Simulation summary

half-Heusler TaCoSn in F$\bar{4}$3m by r2SCAN (remark: signs depend on the cell's orientation) => second-order non-linear optical coefficient d14 66.9 pm/V
half-Heusler ScPtSb by r2SCAN (remark: signs depend on the cell's orientation) => second-order non-linear optical coefficient d14 -438 pm/V
TeSeO4 in Cc by r2SCAN (remark: signs depend on the cell's orientation) => second-order non-linear optical coefficient d11 9.67 pm/V, second-order non-linear optical coefficient d33 -6.64 pm/V, second-order non-linear optical coefficient d13 -3.76 pm/V, second-order non-linear optical coefficient d32 2.67 pm/V, second-order non-linear optical coefficient d12 -1.87 pm/V, second-order non-linear optical coefficient d31 -0.35 pm/V
Ba2YInSe5 in Cmc21 by r2SCAN (remark: signs depend on the cell's orientation) => second-order non-linear optical coefficient d31 -21.0 pm/V, second-order non-linear optical coefficient d32 4.18 pm/V, second-order non-linear optical coefficient d33 2.53 pm/V
Ga$_5$As$_3$S$_3$ in Pmm2 by r2SCAN (remark: signs depend on the cell's orientation) => second-order non-linear optical coefficient d31 39.6 pm/V, second-order non-linear optical coefficient d32 -37.5 pm/V, second-order non-linear optical coefficient d33 1.75 pm/V
La$_3$CuSnS$_7$ in P6$_3$ by r2SCAN (remark: signs depend on the cell's orientation) => second-order non-linear optical coefficient d31 -6.36 pm/V, second-order non-linear optical coefficient d33 2.97 pm/V
ordered Mg$_{0.2}$Cd$_{0.8}$Te in R3m by r2SCAN (remark: signs depend on the cell's orientation) => second-order non-linear optical coefficient d33 -52.1 pm/V, second-order non-linear optical coefficient d22 43.9 pm/V, second-order non-linear optical coefficient d31 28.8 pm/V
Mg2ScNbO6 in R3 by r2SCAN (remark: signs depend on the cell's orientation) => second-order non-linear optical coefficient d33 -9.92 pm/V, second-order non-linear optical coefficient d22 2.50 pm/V, second-order non-linear optical coefficient d11 -0.88 pm/V, second-order non-linear optical coefficient d31 -0.21 pm/V
Hf$_2$ZrPt$_4$Sb$_4$ in I$\bar{4}$2m by r2SCAN (remark: signs depend on the cell's orientation) => second-order non-linear optical coefficient d14 -166 pm/V
Zn$_3$CrN$_4$ in Pmn2$_1$ by r2SCAN (remark: signs depend on the cell's orientation) => second-order non-linear optical coefficient d33 -45.0 pm/V, second-order non-linear optical coefficient d32 30.6 pm/V, second-order non-linear optical coefficient d31 17.6 pm/V
arsenic oxytrifluoride in P1 by r2SCAN (remark: signs depend on the cell's orientation) => second-order non-linear optical coefficient d11 2.88 pm/V, second-order non-linear optical coefficient d16 -0.57 pm/V, second-order non-linear optical coefficient d13 -0.48 pm/V, second-order non-linear optical coefficient d22 -0.38 pm/V, second-order non-linear optical coefficient d31 0.25 pm/V, second-order non-linear optical coefficient d33 0.19 pm/V
Y3GaS6 in Cmc21 by r2SCAN (remark: signs depend on the cell's orientation) => second-order non-linear optical coefficient d33 -9.89 pm/V, second-order non-linear optical coefficient d32 7.26 pm/V, second-order non-linear optical coefficient d31 6.10 pm/V